polar orthorhombic hafnium oxide [Pca2_1, No. 29], Zr-on-Hf substitution paired with a Si-on-Hf substitution; hybrid DFT (HSE06); charge-state transition level (+1/0) referenced to the VBM: 0.98 eV; charge-state transition level (+1/0) under the CBM: 5.11 eV; charge-state transition level (0/-1) referenced to the VBM: 4.95 eV; charge-state transition level (0/-1) under the CBM: 1.13 eV; charge-state transition level (-1/-2) referenced to the VBM: 5.05 eV; charge-state transition level (-1/-2) under the CBM: 1.04 eV